* rhombohedral PaFrAs2 (space group R-3m): r2SCAN+rVV10 formation energy -0.94 eV/atom
* monoclinic Ga2In2La3 (space group C2/m): r2SCAN resistivity times mean free path along worst axis 36.1 ×10⁻¹⁶ Ω m², spin polarisation of current 9 %
* orthorhombic Cs4I3Br (space group Cmmm): HSE06 calculated least direct gap 4.96 eV, calculated band gap with spin-orbit coupling 4.66 eV, calculated least direct gap with spin-orbit coupling 4.66 eV
* MgCdS2 (space group R3m), neutral Cd vacancy, Cd-rich: r2SCAN change of net moment 0.0 μB
* monoclinic C12H15FN2O4 (space group C2): HSE06 calculated band gap 4.42 eV
* hexagonal Co3Ge2Sb (space group P6/mmm): r2SCAN density 8.60 g/cm³, energy above competing phases 73 meV/atom, cohesive energy 4.11 eV/atom, states at Fermi level 0.43 per eV per atom
* PdSi deposited on BP (001): r2SCAN interface energy 0.99 J/m²
* Fm-3m CaTe(100) on Amm2 BaTiO3(100): r2SCAN+rVV10 with HSE06 band edges valence offset (film less substrate) 3.18 eV, conduction offset (film less substrate) 1.68 eV